DFT results

formula & space group & theory & result \\
\hline
Fe4AlGe & C2/m & r²SCAN & volume of the unit cell 148.9 Å³; number of formula units Z 2; volume per atom 12.41 Å³ \\
SeTe2Ti3 & C2/m, #12 & rev-vdW-DF2 & volume of the unit cell (24 atoms) 510.0 Å³; volume per atom 21.25 Å³ \\
COVW & R3m, #160 & r²SCAN & volume of the unit cell (hexagonal axes) 123.4 Å³; number of formula units Z 3 \\
Cu5O6Pb2 & P-31m, #162 & DFT-LDA & volume of the unit cell 166.8 Å³; number of formula units Z 1 \\
CoGd5Sb2 & Pnma, #62 & r2SCAN+rVV10 & volume of the unit cell 861.8 Å³; number of atoms in the cell 32 \\
Al2B5N6P & R3m, #160 & HSE12s & volume of the unit cell (hexagonal axes) 329.6 Å³; number of formula units Z 3 \\
Ca2IO5 & C2, #5 & HSE & volume of the unit cell (Z = 2) 256.4 Å³ \\
ordered PbSe0.75S0.25 & Pm-3m, #221 & MACE-MPA-0 (machine-learned potential) & volume of the unit cell (8 atoms) 236.4 Å³ \\
SrYAgS2Se & Cmcm & HSE & volume of the unit cell 586.6 Å³; number of atoms in the cell 24 \\
KFeO3 & Pm-3m & CHGNet 0.3.0 (machine-learned potential) & volume of the unit cell 60.87 Å³; number of atoms in the cell 5 \\
O6PbSnSr2 & P4/mmm, #123 & SevenNet-l3i5 (machine-learned potential) & volume of the unit cell (Z = 1) 148.7 Å³ \\
HfTaB2 & Amm2 & GGA-PBEsol & volume of the unit cell (Z = 2) 94.61 Å³ \\
BN6Sc2Y3 & Cm, #8 & SevenNet-0 (machine-learned potential) & volume of the unit cell (24 atoms) 311.6 Å³ \\
O8P2Zn3 & P-1, #2 & HSE & volume of the unit cell 148.5 Å³; number of atoms in the cell 13 \\
rock-salt indium nitride & Fm-3m, #225 & GGA-PBEsol & volume of the unit cell 99.98 Å³; number of atoms in the cell 8; volume per atom 12.50 Å³ \\
spinel mercury chromium sulfide & - & DFT-LDA & volume of the unit cell (56 atoms) 1009 Å³ \\
H2SnTi3 & Ama2, #40 & r²SCAN & volume of the unit cell 304.3 Å³; number of atoms in the cell 24 \\
Cd2Os2O7 & Fd-3m & r²SCAN & volume of the unit cell (Z = 8) 1060 Å³ \\
Cu2GaO4Sc & P-3m1, #164 & DFT-LDA & volume of the unit cell (8 atoms) 91.91 Å³ \\
YMgAl & P-62m & GGA-PBE & volume of the unit cell 213.9 Å³; number of formula units Z 3 \\
CoPdZn2 & P4/mmm, #123 & PET-OMat-S (machine-learned potential) & volume of the unit cell (Z = 1) 52.57 Å³ \\
orthorhombic europium manganite & - & r²SCAN & volume of the unit cell (20 atoms) 224.8 Å³ \\
Mg2CdZnTe4 & Pmm2 & PBEsol+D3 & volume of the unit cell (8 atoms) 249.5 Å³ \\
AlB6Nb2 & P6/mmm, #191 & r2SCAN+rVV10 & volume of the unit cell (Z = 1) 81.03 Å³ \\